DFT results

| Crystal | Symmetry | Case | Functional | Remark | Result |
|---|---|---|---|---|---|
| alpha-Co3Sn2 | - | - | DFT (r2SCAN) | - | average Bader volume per Co atom 12.7 Å³; average Bader volume per Sn atom 19.3 Å³ |
| CrNbO4 | C2/m, No. 12 | - | r²SCAN+U | - | single-axis rms displacement u_rms (Cr, 0 K) 0.035 Å; single-axis rms displacement u_rms (Nb, 0 K) 0.031 Å; single-axis rms displacement u_rms (O, 0 K) 0.055 Å |
| Sr2V3O9 | Cc, No. 9 | - | hybrid DFT (HSE06) | - | calculated E_g^dir 3.13 eV |
| SrRhCu2Ga4 | R-3m | - | DFT (r2SCAN) | - | magnitude of C_Q(Cu) 4.07 MHz; highest zero-field quadrupole resonance frequency of the Cu nuclei 2.04 MHz |
| Y7Rh2Se2 | Imm2, No. 44 | - | DFT (r2SCAN) | - | yttrium 4d occupation number per atom 2.0; occupied Y 4d band center relative to the Fermi level -1.89 eV; rhodium 4d occupation number per atom 8.4; occupied Rh 4d band center relative to the Fermi level -2.61 eV; selenium 4p occupation number per atom 4.7; occupied Se 4p band center relative to the Fermi level -4.58 eV |
| Hf2ZrNiPd3As4 | Pm | - | DFT (r2SCAN) | - | minimum Ni–As interatomic distance 2.35 Å; minimum Pd–As interatomic distance 2.48 Å; minimum Zr–As interatomic distance 2.68 Å; minimum Hf–As interatomic distance 2.71 Å |
| PH4I | P4/nmm, No. 129 | - | r²SCAN+rVV10 | - | electron band mass 0.53 m_0 |
| C12H8BrFO | Cc, No. 9 | - | r²SCAN+rVV10 | - | first-order pressure coefficient of the electronic gap -106 meV/GPa; calculated ∂E_g/∂(ln V) 1.22 eV; calculated derivative of the smallest direct gap with respect to ln V 0.94 eV; B 11.5 GPa |
| Ru2Cu3 | I4/mmm | - | hybrid DFT (HSE06) | - | volume per atom 13 Å3/atom |
| Y2Ru3Ge5 | Ibam | (101) surface | the study of a molecule's splitting in DFT (r²SCAN, on a path from the gas that only a learned potential relaxed) | on (101) | r2SCAN activation energy for H2 dissociation from the gas phase 0 eV |
| Rb3BiSe3 | P2_13, No. 198 | - | r²SCAN+rVV10 | - | bulk elastic modulus 14 GPa |
| YbGeTeO6 | P312, No. 149 | - | DFT (r2SCAN) | - | magnetic moment per atom 0.0 μB per atom |
| W2Mn21C6 | Fm-3m, No. 225 | - | DFT (r2SCAN) | - | Drude plasma frequency 1.12 eV; RMS Fermi velocity 1.16 ×10⁵ m/s; electrical resistivity times electron MFP 50.1 ×10⁻¹⁶ Ω m²; spin polarization of the current 53 % |
| Ca4AgGa | C2/c, No. 15 | - | DFT (r2SCAN) | - | minimum Ca–Ag interatomic distance 3.05 Å; minimum Ca–Ga interatomic distance 3.07 Å |
| HfZr2SiC4 | P3m1, No. 156 | - | TASK | - | electron band mass 0.54 m_0 |
| HfPd6Au | P4/mmm, No. 123 | - | DFT (r2SCAN) | - | average net Bader charge per Hf atom 1.88 e; average net Bader charge per Pd atom -0.28 e; average net Bader charge per Au atom -0.20 e |